crystal & space group & system & theory & remark & result \\
\hline
orthorhombic PuOsH$_5$ & No. 63 & - & DFT (r2SCAN) & - & distance to the convex hull 0.0 meV per atom; E$_{coh}$ per atom 3.68 eV/atom; crystal density 11.37 g/cm³; formation enthalpy with spin-orbit coupling -0.349 eV/atom \\
cubic Mg$_3$GeN & No. 221 & (100) surface, outermost layer MgGe, subsurface Mg$_2$N and, on the other side, outermost layer Mg$_2$N, subsurface MgGe & DFT (r2SCAN) & - & averaged surface energy E$_{surf}$ 0.92 J/m^2; average tensile surface stress (τ$_{11}$ + τ$_{22}$)/2 1.9 N/m \\
ilmenite CdSnO$_3$ & No. 148 & - & DFT (r2SCAN) & - & Cd root mean square displacement (1D RMSD) at 298 K 0.082 Å; Sn root mean square displacement (1D RMSD) at 298 K 0.065 Å; O root mean square displacement (1D RMSD) at 298 K 0.082 Å \\
monoclinic PbGeBr$_4$ & No. 5 & - & PET-OMat-S (machine-learned potential) & doubtful: it includes the strain energy of another functional's geometry & enthalpy of formation -0.88 eV/atom \\
monoclinic Ba$_2$LaBiO$_6$ & No. 12 & mobile electrons & HSE06 + SOC & - & thermoelectric power at 900 K and a carrier density of 1e+18 cm⁻³ -594 uV/K; thermoelectric power at 900 K and a carrier density of 1e+19 cm⁻³ -398 uV/K; thermoelectric power at 900 K and a carrier density of 1e+20 cm⁻³ -223 uV/K; thermoelectric power at 900 K and a carrier density of 1e+21 cm⁻³ -94 uV/K \\
orthorhombic La$_4$Bi$_2$AsS & No. 74 & - & r²SCAN+rVV10 & - & volume 31.6 Å³ per atom \\
InGaSb2 & I-42d & neutral Sb vacancy, Sb-rich & r²SCAN+rVV10 & - & formation energy without structural relaxation 3.41 eV \\
hexagonal Ba$_3$ZnTiWO$_9$ & No. 186 & - & DFT (r2SCAN) & - & average Bader volume per Ba atom 22.1 Å^3; average Bader volume per Zn atom 8.7 Å^3; average Bader volume per Ti atom 6.9 Å^3; average Bader volume per W atom 8.4 Å^3; average Bader volume per O atom 13.0 Å^3 \\
hexagonal close-packed Tm & - & - & DFT (r2SCAN) & - & C$_{abs}$/V of a small sphere in water (400–700 nm) 16 μm²/μm³; C$_{abs}$/V of a small sphere in water (700–1350 nm) 6.0 μm²/μm³ \\
S3SrTe & Pnma & - & hybrid DFT (HSE06) & - & calculated lowest direct bandgap 2.89 eV; calculated fundamental gap including spin–orbit effects 2.44 eV; calculated spin-orbit-corrected direct band-gap energy 2.80 eV \\
GaB5P6 & P3m1 & - & SevenNet-l3i5 (machine-learned potential) & - & Voigt–Reuss–Hill shear modulus 61.21 GPa; Hill Young's modulus E$_H$ 159.3 GPa; elastic stiffness constant C$_{11}$ 202.2 GPa; elastic stiffness constant C$_{12}$ 76.74 GPa; elastic stiffness constant C$_{13}$ 95.05 GPa; elastic stiffness constant C$_{33}$ 285.3 GPa \\
monoclinic Cs$_2$MnCl$_4$ & No. 11 & - & r²SCAN + SOC & - & MAE per unit volume 0.0075 MJ/m³; E$_{MCA}$ 0.011 meV per magnetic atom \\
triclinic C$_{15}$H$_{15}$FN$_4$O$_4$ & No. 2 & - & r²SCAN+rVV10 shifted to the HSE06 gap & - & long-wavelength index of refraction 1.74; high-frequency dielectric constant 3.01; refractive index at a wavelength of 589 nm 1.78; zero-frequency electronic birefringence Δn(0) 0.393; birefringence at 589 nm 0.447; Abbe number 23 \\
hcp Au & No. 194 & - & DFT (r2SCAN) & - & closest Au–Au contact distance 2.89 Å \\
tetragonal B$_2$PAs & No. 115 & biaxial ε$_∥$ = -1.5%, (100) plane & DFT (PBEsol) & - & minimum optical phonon frequency ω$_{min}$ at the Γ point (imaginary modes negative) 243.9 cm^-1 \\
orthorhombic GaMo$_3$S$_6$ & No. 44 & - & DFT (r2SCAN) & - & n-type DOS effective mass 1.7 m_e; N$_C$ (300 K) 5.5e+19 cm^-3; energy distance from the lowest conduction band to the next 0.05 eV; effective mass of holes 11 m_e; m$_h$* (DOS) 13 m_e; VB effective density of states at room temperature 1.1e+21 cm^-3 \\